DFT results

We ran r2SCAN on Ti4SiN3 (space group P63/mmc) and found that its unscreened Drude ħω_p is 4.32 eV, its minimum unscreened plasma energy over polarizations is 4.26 eV, its lowest bulk plasmon energy is 14.20 eV, its localized surface plasmon resonance quality factor −ε_1/ε_2 at 633 nm is 0.47, its solar absorptance of an opaque sample is 35 % and its daylight transmittance of a 10 nm film is 23 %.
When CoNi (space group Pmma) is calculated with r2SCAN, the electric field gradient (EFG) V_zz at cobalt nuclei is 0.16 ×10²¹ V/m², the asymmetry parameter of the electric field gradient at Co is 0.61, the magnitude of the Co quadrupole coupling constant is 1.65 MHz, the highest-frequency Co NQR line is 0.340 MHz, the electric field gradient (EFG) V_zz at nickel nuclei is 0.49 ×10²¹ V/m² and the asymmetry parameter of the electric field gradient at Ni is 0.36.
When HfZrRe4 (space group F-43m) is calculated with PET-OMat-S (machine-learned potential), the V/N is 17.5 Å³/atom.
We ran r²SCAN+rVV10 on BiRhMg (space group Cmcm) and found that its net spin moment is 0.00 μB per atom.
We ran PET-OMAD-S (machine-learned potential) on a neutral molybdenum-on-tungsten antisite (Mo_W) (site 3 of 3) in Mo2W4C3 (space group Cm) (27-site supercell, all Δμ = 0 relative to the elemental phases) and found that its defect formation energy is -0.19 eV.
When the (100) face of Tm11Ce4S22 (space group C2/m) (top layer S, then Tm and S) is calculated with r2SCAN, the workfunction is 4.30 eV.
When the (001) surface of MnCoGe (space group Pnma) (14.0 Å film) is calculated with PBEsol, the average DOS within approximately ±0.2 eV of the Fermi level is 0.642 states/eV per atom, the spin polarization around the Fermi energy is -27.89 % and the largest atomic spin magnetic moment is 3.200 μ_B.
When SrTiF6 (space group R-3m) is calculated with HSE06, the calculated minimum direct band gap is 6.688 eV.
We ran r2SCAN on In2CuNi3Zr2 (space group P3m1) (remark: metallic, and in good metals electrons carry most of the heat) and found that its Pugh's ratio B/G is 2.49, its longitudinal sound velocity is 5.11 km s⁻¹, its v_t is 2.62 km s⁻¹, its mean sound velocity v_m is 2.93 km s⁻¹, its Debye characteristic temperature is 345 K and its minimal lattice thermal conductivity (k_min) is 0.90 W/mK.
We ran r2SCAN on In2SbN (space group Pna21) and found that its net spin moment is 0.00 μB per atom.
We ran r²SCAN+SOC on p-type conduction in Ga2SrBa2As4 (space group C2/m) (remark: The undoped crystal's own electrons and holes change the coefficient by 10 μV/K or more up to 10¹⁹ per cm³ at 300 K, up to 10²⁰ at 600 K and up to 10²⁰ at 900 K, and the second set's often at heavier doping and lower temperature too. Those values, of which some even have their sign reversed, hang on the gap, and on giving electrons and holes the same relaxation time. r2SCAN usually makes a gap too narrow. HSE06 gives these bands a gap of 0.44 eV) and found that its Seebeck coefficient (1e+18 cm⁻³ doping, 900 K) is -74 uV/K, its Seebeck coefficient (1e+19 cm⁻³ doping, 900 K) is -55 uV/K, its Seebeck coefficient (1e+20 cm⁻³ doping, 900 K) is 113 uV/K and its Seebeck coefficient (1e+21 cm⁻³ doping, 900 K) is 98 uV/K.
We ran r2SCAN on CaCsP3O9 (space group Pnma) and found that its maximum phonon wavenumber is 1353 cm-1, its average phonon frequency ⟨ω⟩ is 486 cm-1, its Debye temperature from the first moment of the phonon density of states is 932 K, its largest phonon band gap is 110 cm-1, its zero-point energy is 90.3 meV atom⁻¹ and its specific heat at constant volume at 298 K is 0.561 kJ/(kg K).
We ran r2SCAN on Ga3Nb2 (space group Cmcm) (same cell size and shape as Hf2Ga3) and found that its average DOS within approximately ±0.2 eV of the Fermi level is 0.550 states/eV per atom.
When Mn4Cu3SrO12 (space group Im-3) is calculated with HSE06, the calculated minimum direct energy gap is 1.98 eV.
We ran r2SCAN on GaIn2Sc3 (space group P4/mmm) and found that its largest sphere-integrated spin magnetic moment is 0.43 μ_B.
We ran HSE06+D3 on C14H12N2O4 (space group P-1) and found that its longest O bond length in the first coordination shell is 1.226 Å.